Calculated properties

tetragonal ZrGa₃ intermetallic in #139; SevenNet-0 (machine-learned potential); elastic constant C44 21.97 GPa; Poisson's ratio (Hill average) 0.365; longitudinal speed of sound in a polycrystal 4.201 km/s; transverse speed of sound in a polycrystal 1.935 km/s; elastic Debye temperature 249.4 K
crystalline HfTaN2 on amorphous HfO2 with 7 O/nm² between them; DFT (r2SCAN) (remark: a learned potential made the glass); work function of the parted electrode 5.764 eV
trigonal lanthanum magnesium rhenium oxide (LaMgReO₆) in #149; DFT (r2SCAN); electron mass (in the ab plane) 1.5 m_e; electron mass (along c) 1.2 m_e
CuScSe2 in C2/m; DFT (r2SCAN); mean on site force constant (Cu) 61 N/m; mean on site force constant (Sc) 105 N/m; mean on site force constant (Se) 120 N/m
orthorhombic K₂MgCl₃F in #71; DFT (r2SCAN); distance to the next valence band 0.03 eV
amorphous Ge16Sb13Te36.9Se34.1; a learned potential; density 4.988 g/cm³; number density 29.602 atoms/nm³; mean coordination 2.557
monoclinic strontium gold scandium telluride (SrAuScTe₃) in #11; r2SCAN with spin–orbit coupling (remark: The undoped crystal's own electrons and holes change the coefficient by 10 μV/K or more up to 10¹⁹ per cm³ at 600 K and up to 10¹⁹ at 900 K, and the second set's often at heavier doping and lower temperature too. Those values hang on the gap, and on giving electrons and holes the same relaxation time. r2SCAN usually makes a gap too narrow. HSE06 gives these bands a gap of 0.57 eV); undoped conductivity over relaxation time (300 K) 0.015 ×10¹⁸ per Ω m s; undoped conductivity over relaxation time (600 K) 0.36 ×10¹⁸ per Ω m s; undoped conductivity over relaxation time (900 K) 1.3 ×10¹⁸ per Ω m s
TmNiAl2 in Cmcm; DFT (r2SCAN); formation energy -0.70 eV per atom